Simulation summary

Calculations on Cu4SeS (space group C2221) with DFT (r2SCAN) yield a total spin moment of 0.00 μB per formula unit. Calculations on WP₁₂O₂₄ (space group No. 2) with DFT (r2SCAN) yield a total magnetic moment per formula unit of 0.00 μB. Calculations on Li₁₃Sn₅ (space group No. 164) with r2SCAN+rVV10 yield a total spin moment of 0.00 μB per formula unit. Calculations on Zn4SbPI2 (space group I-4) with HSEsol yield a magnetic moment of 0.00 μB per formula unit. With DFT (r2SCAN), we obtain for Ba2Cu6S5 (space group P-4m2) a total magnetic moment per formula unit of 0.00 μB. With r2SCAN+rVV10, we obtain for EuNi2P4 (space group Fddd) (remark: the magnetic order is undecided) a total spin moment of 0.00 μB per formula unit. Calculations on tin(IV) carbonate (Sn(CO₃)₂) (space group No. 148) with r2SCAN+rVV10 yield a total spin moment per formula unit of 0.00 μB. Calculations on U₂WC₃ (space group No. 194) with DFT (r2SCAN) (remark: the magnetic order is undecided) yield a M_tot of 0.00 μB per formula unit. Calculations on Ba₃MnV₂O₉ (space group No. 194) with PBE+U (remark: another spin order may be lower) yield a net moment of 5.00 μB/formula unit. Calculations on CoNi₃W₈ (space group No. 221) with revPBE (remark: another spin order may be lower) yield a magnetic moment per formula unit of 2.35 μB. Calculations on Mn₂SnTiO₆ (space group No. 146) with LAK yield a net magnetic moment of 0.00 μB/formula unit. With DFT (r2SCAN), we obtain for RuNiAl (space group No. 156) (remark: another spin order may be lower) a net moment per formula unit of 0.62 μB. With r2SCANh, we obtain for barium zinc oxysulfide (BaZnOS) (space group No. 63) a magnetic moment per formula unit of 0.00 μB. Calculations on CdCl2-type cobalt chloride with DFT-PBE yield a total spin moment of 3.0 μB per formula unit. Calculations on Sc2CoGa (space group P4/mmm) with HISS (remark: other calculations of this phase find no net moment) yield a net moment of 1.17 μB/formula unit. With r2SCAN+rVV10, we obtain for CoNi₂Mn (space group No. 166) (remark: another spin order may be lower) a total spin moment per formula unit of 6.90 μB.